DFT results

When Se<sub>Cl</sub> (14-fold site) in trigonal YH<sub>6</sub>Cu<sub>3</sub>O<sub>6</sub>Cl<sub>3</sub> (P-3m1) (1 out of 6) is calculated with HSE06 hybrid DFT (remark: not the ground state; doubtful), the calculated max. energy gap near E<sub>F</sub> is 1.183 eV.